{"compound": "Zr₃Ga₂ contact to H-terminated diamond(001)", "method": "r²SCAN with HSE06 band edges", "remark": "this method failed its lab check", "electron Schottky barrier [eV]": 4.51, "hole Schottky barrier [eV]": 0.79}